{"compound": "SnGeSi₄", "space_group": "Imm2, orthorhombic", "method": "PET-OMAD-S (machine-learned potential)", "lowest optical phonon frequency at Γ (imaginary shown as negative) [cm-1]": 70.29, "average linear thermal expansion coefficient at room temperature [10⁻⁶/K]": 2.701, "Grüneisen parameter at room temperature": 0.373, "heat capacity at constant pressure (300 K) [J/(mol K)]": 128.94, "absolute entropy at 298.15 K [J/(mol K)]": 160.08}
{"compound": "Ba₆ZnIn₃", "space_group": "P2₁/m, monoclinic", "method": "DFT-r2SCAN", "convex hull distance ΔE_hull [meV atom⁻¹]": 47, "cohesion energy [eV/atom]": 2.47, "DOS at the Fermi level [per eV per atom]": 0.57, "Sommerfeld parameter γ from the bare DOS at EF [mJ/(mol K²)]": 13.3, "mass per unit volume [g cm⁻³]": 5.10}
{"compound": "Ni₅Cu₂Zn₄", "space_group": "P-1, triclinic", "method": "DFT-r2SCAN", "convex hull distance ΔE_hull [meV atom⁻¹]": 76, "cohesion energy [eV/atom]": 3.47, "DOS at the Fermi level [per eV per atom]": 0.57, "Sommerfeld parameter γ from the bare DOS at EF [mJ/(mol K²)]": 14.9, "mass per unit volume [g cm⁻³]": 8.95}
{"compound": "Hf₂Co₂Ga", "space_group": "Immm, orthorhombic", "method": "DFT-r2SCAN", "convex hull distance ΔE_hull [meV atom⁻¹]": 78, "cohesion energy [eV/atom]": 5.40, "DOS at the Fermi level [per eV per atom]": 0.57, "Sommerfeld parameter γ from the bare DOS at EF [mJ/(mol K²)]": 6.70, "mass per unit volume [g cm⁻³]": 11.63, "spin-orbit-corrected formation energy per atom [eV/atom]": -0.398}